Simulation summary

CuAlTe$_{2}$ (P$\bar{4}$m2, No. 115) by r2SCAN meta-GGA => cell volume (4 atoms) 109.5 Å³
SrCa$_{2}$Ag (P4/mmm, No. 123) by r2SCAN meta-GGA => cell volume (Z = 1) 145.2 Å³, volume per atom 36.31 Å³
ScGa$_{2}$YN$_{4}$ (Cmmm, No. 65) by r2SCAN meta-GGA => cell volume V 184.8 Å³, number of atoms in the cell 16
Y$_{3}$Ru$_{2}$Au (P4/mmm, No. 123) by DFT (PBEsol) => conventional cell volume 120.2 Å³, number of formula units Z 1
PbBi (P63/mmc) by r2SCAN meta-GGA => volume of the conventional unit cell 136.6 Å³, number of formula units Z 2
In4AsN2Sb (Pmm2) by PET-MAD-S 1.6 (machine-learned potential) => conventional cell volume 179.9 Å³, number of atoms in the cell 8
NiFe$_{3}$O$_{6}$ (Cmmm, No. 65) by vdW-DF (remark: not the ground state; doubtful: the cell isn't fully relaxed) => unit cell volume (20 atoms) 199.0 Å³
ZrV2Te6 (C2/m) by rVV10 => unit cell volume 507.3 Å³, number of formula units Z 2, volume per atom 28.18 Å³
BAl$_{3}$Sb$_{4}$ (P$\bar{4}$m2, No. 115) by SCAN => unit-cell volume 211.5 Å³, number of atoms in the cell 8
BeCdGe$_{2}$P$_{4}$ (I$\bar{4}$, No. 82) by PET-OMAD-S (machine-learned potential) => cell volume 313.4 Å³, number of atoms in the cell 16, volume per atom 19.59 Å³
Cd3Se2Te (P3m1) by DFT (PBEsol) => volume of the unit cell 180.9 Å³, number of formula units Z 1
BaSr$_{2}$Cu$_{3}$O$_{6}$ (C2/m, No. 12) by r2SCAN+D3(BJ)-ATM => unit cell volume (Z = 2) 329.0 Å³
Zr$_{2}$TaSe$_{2}$S$_{3}$Te (Cm, No. 8) by r2SCAN+rVV10 => conventional cell volume 434.0 Å³, number of atoms in the cell 18
In6CrO12 (R-3) by PET-OMAD-S (machine-learned potential) => unit cell volume (hexagonal axes) 682.9 Å³, number of formula units Z 3, volume per atom 11.98 Å³
Gd$_{3}$Ru$_{2}$Ge$_{3}$ (Cmcm, No. 63) by r2SCAN meta-GGA => volume of the unit cell (Z = 4) 656.6 Å³
InAlP2 (P3m1) by SevenNet-l3i5 (machine-learned potential) => cell volume (12 atoms) 282.0 Å³
KTaN$_{2}$ (I$\bar{4}$2d, No. 122) by PET-MAD-S 1.6+D3(BJ) (machine-learned potential) => volume of the unit cell 290.2 Å³, number of atoms in the cell 16
Sm$_{3}$AuO$_{6}$ (P$\bar{1}$, No. 2) by HSE06 hybrid DFT => volume of the unit cell 144.2 Å³, number of formula units Z 1
rock-salt CsBr (Fm-3m) by MACE-MPA-0+D3(BJ) (machine-learned potential) => cell volume V 375.8 Å³, number of formula units Z 4, volume per atom 46.98 Å³
Ba4AsBr5 (Immm) by MACE-MPA-0 (machine-learned potential) => conventional cell volume 825.3 Å³, number of atoms in the cell 20
ordered GaP$_{0.8}$Sb$_{0.2}$ (I$\bar{4}$, No. 82) by r2SCAN+D4 => conventional cell volume (20 atoms) 429.1 Å³, volume per atom 21.46 Å³
Eu2Be3SiP2 (P3m1) by r2SCAN meta-GGA => volume of the unit cell 142.1 Å³, number of atoms in the cell 8
NaLi$_{4}$F$_{5}$ (I4/m, No. 87) by HSE06 hybrid DFT => unit cell volume 181.0 Å³, number of formula units Z 2
Ga$_{4}$AsN$_{3}$ (P$\bar{4}$3m, No. 215) by CHGNet 0.3.0 (machine-learned potential) => unit cell volume 118.2 Å³, number of formula units Z 1, volume per atom 14.77 Å³
Ag$_{3}$Ga (Pm$\bar{3}$m, No. 221) by HSE12 => unit cell volume (4 atoms) 69.08 Å³
rock-salt AgF (Fm-3m) by revTPSS => unit cell volume (8 atoms) 118.4 Å³
SiGe (P-3m1) by GFN1-xTB (tight binding) => volume of the unit cell 92.22 Å³, number of formula units Z 2, volume per atom 23.06 Å³
AlIn$_{2}$Se$_{2}$S$_{2}$ (C2/m, No. 12) by PET-OMat-S (machine-learned potential) => conventional cell volume 320.3 Å³, number of formula units Z 2
AgAuIn3AsTe4 (C2) by r2SCAN+rVV10 => unit cell volume (Z = 4) 1291 Å³
Lu2O2IBr (P2/m) by HSEsol => unit cell volume 257.5 Å³, number of formula units Z 2
AgBiSF$_{2}$ (Cmcm, No. 63) by HSE06 hybrid DFT => unit cell volume 405.6 Å³, number of atoms in the cell 20
Ti$_{3}$VSi$_{2}$Ge$_{2}$ (Pmmm, No. 47) by DFT (PBE) => volume of the conventional unit cell 120.5 Å³, number of atoms in the cell 8, volume per atom 15.06 Å³